Within DFT (r2SCAN), FeOsO4 in P21212 is found to have a conventional cell volume (Z = 2) of 125.3 Å³.
the molybdenum iridium nitride Mo2Ir2N in P63/mmc, No. 194 was studied in DFT (r2SCAN), where its conventional cell volume equals 128.0 Å³, its number of formula units Z equals 2 and its volume per atom equals 12.80 Å³.
HgPF6Br in P1 was studied in rVV10, where its unit cell volume equals 144.4 Å³ and its number of atoms in the cell equals 9.
Within r2SCAN+U, green phase BaGd2CuO5 is found to have a cell volume V (Z = 4) of 509.4 Å³.
the lutetium osmium aluminum boride LuOs2Al2B in P4/mmm, No. 123 was studied in PET-OMat-S (machine-learned potential), where its cell volume equals 95.18 Å³ and its number of formula units Z equals 1.
the scandium aluminum nitride Sc4AlN5 in Immm, No. 71 was studied in DFT (PBEsol), where its cell volume V equals 212.7 Å³ and its number of formula units Z equals 2.
monoclinic Gd2O3 was studied in DFT (r2SCAN), where its volume of the unit cell (Z = 6) equals 433.8 Å³.
Within DFT (r2SCAN), ScSbFe2O6 in R3, No. 146 (remark: not the ground state) is found to have a cell volume (hexagonal axes) of 337.7 Å³ and a number of atoms in the cell of 30.